First-principles data

tetragonal LaSnO in P4/nmm was studied in r2SCAN, harmonic, where its ratio of the lowest phonon gap's upper edge to its lower (1 if there is no gap) by r2SCAN equals 1.33, its zero-point energy by r2SCAN equals 35.5 meV per atom and its vibrational entropy at 298 K by r2SCAN equals 105.9 J/(mol K).
tetragonal Bi<sub>15</sub>ScV<sub>16</sub>O<sub>64</sub> in I-4m2 was studied in r2SCAN, harmonic, where its ratio of the lowest phonon gap's upper edge to its lower (1 if there is no gap) by r2SCAN equals 1.55, its zero-point energy by r2SCAN equals 64.1 meV per atom and its vibrational entropy at 298 K by r2SCAN equals 2323 J/(mol K).
Within r2SCAN, harmonic, monoclinic NbMo<sub>3</sub>Co<sub>4</sub>Si<sub>4</sub> in Cm is found to have a ratio of the lowest phonon gap's upper edge to its lower (1 if there is no gap) by r2SCAN of 1.05, a zero-point energy by r2SCAN of 48.5 meV per atom and a vibrational entropy at 298 K by r2SCAN of 275 J/(mol K).
apatite-type Pb<sub>3</sub>Y<sub>2</sub>Si<sub>3</sub>O<sub>12</sub> (element: Pb) was studied in r2SCAN, harmonic, where its ratio of the lowest phonon gap's upper edge to its lower (1 if there is no gap) by r2SCAN equals 1.15, its zero-point energy by r2SCAN equals 72.8 meV per atom, its vibrational entropy at 298 K by r2SCAN equals 438 J/(mol K), its mean frequency of Pb's vibrations by r2SCAN equals 86 cm⁻¹, its mean force constant of Pb by r2SCAN equals 128 N/m and its root-mean-square displacement of Pb along one axis at 0 K by r2SCAN equals 0.0342 Å.
Sr2ZnGeSi2 in Pmm2 was studied in r2SCAN+rVV10, harmonic, where its ratio of the lowest phonon gap's upper edge to its lower (1 if there is no gap) by r2SCAN equals 1.17, its zero-point energy by r2SCAN equals 31.6 meV per atom and its vibrational entropy at 298 K by r2SCAN equals 204.6 J/(mol K).
monoclinic ordered Na<sub>0.2</sub>Li<sub>0.8</sub>F in C2/m was studied in r2SCAN, harmonic, where its ratio of the lowest phonon gap's upper edge to its lower (1 if there is no gap) by r2SCAN equals 1, its zero-point energy by r2SCAN equals 56.4 meV per atom, its vibrational entropy at 298 K by r2SCAN equals 39.6 J/(mol K) and its harmonic heat capacity per volume at 298 K by r2SCAN equals 3.87 MJ/(m³·K).
Within r2SCAN, harmonic, triclinic Y<sub>16</sub>SiC<sub>7</sub>S<sub>8</sub> in P-1 is found to have a ratio of the lowest phonon gap's upper edge to its lower (1 if there is no gap) by r2SCAN of 1, a zero-point energy by r2SCAN of 44.0 meV per atom and a vibrational entropy at 298 K by r2SCAN of 832 J/(mol K).
Within r2SCAN, harmonic, hexagonal Sr<sub>3</sub>Ta<sub>6</sub>Si<sub>4</sub>O<sub>26</sub> in P-62m is found to have a ratio of the lowest phonon gap's upper edge to its lower (1 if there is no gap) by r2SCAN of 1.09, a zero-point energy by r2SCAN of 75.6 meV per atom and a vibrational entropy at 298 K by r2SCAN of 796 J/(mol K).